First-principles data

W2SiP [P4mm]; HSE12s; calculated energy gap 0.00 eV
Ti-Cr-Al compound TiCrAl6 [P4/mmm]; PBEsol; near-Fermi-level density of states (DOS, window half-width ≈ 0.2 eV) 0.496 states/eV per atom; spin polarisation near the Fermi level 12.01 %; maximum local spin moment 1.747 Bohr magnetons; magnetocrystalline anisotropy energy (positive for an easy axis) 0.000 meV per atom; MAE per unit volume (positive for easy-axis anisotropy) -0.004 MJ/m³; orbital moment of the most magnetic element -0.010 Bohr magnetons
Mn5Si3-type Zr5Si3; HSE06+D3; enthalpy of formation -1.01 eV atom⁻¹; vs expt.: formation enthalpy = -147 kcal/mol (hexagonal)
In2Zr3OF12 [R-3m]; r2SCAN; clamped-ion dielectric permittivity ε(∞) 3.16; vibrational part of the static dielectric constant 21.5; refractive index (RI) 1.78; Δn 0.002; electronic zero-frequency reflectivity R(0) 0.078; electronic polarizability αe 25.7 Å³ per formula unit
YTiSbO6 [P-31c], at 600 K; r2SCAN; frequency at 50% cumulative lattice thermal conductivity for 100 nm grains 79 1/cm; frequency at 90% cumulative lattice thermal conductivity for 100 nm grains 237 1/cm
WSe2(0001) [P63/mmc] on top of AlGaAs2(112) [P-4m2] [zincblende (110)]; r2SCAN+rVV10; work of separation 0.26 J m-2; shortest interatomic distance across the interface 3.54 angstrom; interface dipole barrier -0.03 eV
bismuth indium selenide (BiInSe3) [R3m]; r2SCAN + SOC (remark: The undoped crystal's own electrons and holes change the coefficient by 10 μV/K or more up to 10¹⁸ per cm³ at 600 K and up to 10¹⁹ at 900 K, and the second set's often at heavier doping and lower temperature too. Those values hang on the gap, and on giving electrons and holes the same relaxation time. r2SCAN usually makes a gap too narrow. HSE06 gives these bands a gap of 0.64 eV); ratio of a-axis electrical conductivity to relaxation time at 300 K without doping 5.1e-05 ×10¹⁸ per Ω m s; ratio of a-axis electrical conductivity to relaxation time at 600 K without doping 0.021 ×10¹⁸ per Ω m s; ratio of a-axis electrical conductivity to relaxation time at 900 K without doping 0.22 ×10¹⁸ per Ω m s; undoped electrical conductivity over relaxation time along the c axis at 300 K 5.7e-05 ×10¹⁸ per Ω m s; undoped electrical conductivity over relaxation time along the c axis at 600 K 0.018 ×10¹⁸ per Ω m s; undoped electrical conductivity over relaxation time along the c axis at 900 K 0.16 ×10¹⁸ per Ω m s
MoPd4 [I4/m]; r2SCAN; intraband plasma frequency Ωp 4.1 eV; rms Fermi velocity √⟨v_F²⟩ 0.31 ×10⁶ m/s; density of states at the Fermi level for both spins 1.00 per eV per atom; EPC constant λ 0.37; λtr 0.39; phonon energy at 50% of the integrated transport EPC strength λtr 18 meV
Zr-Co-In compound Zr6CoIn2 [P-62m], point defect Mg_In, 25% Mg; HSE06; near-Fermi-level density of states (DOS, window half-width ≈ 0.4 eV) 0.854 states/eV per atom
CaScAsO [Pmma]; r2SCAN shifted to the HSE06 gap; calculated offset of the absorption onset above the band gap 0.13 eV; 589 nm absorption coefficient due to k-conserving transitions 8.0 per μm; ideal solar cell efficiency for a 0.5 μm thick absorber with direct absorption only 12.1 %
Ca-Ni compound Ca2Ni7 [R-3m]; r2SCAN; Ca 3d partial density of states at the Fermi level per eV per Ca atom 0.14; Ni 3d partial density of states at the Fermi level per eV per Ni atom 0.74
MoPd4Pt4 [I4/mmm]; r2SCAN; bulk modulus 244 GPa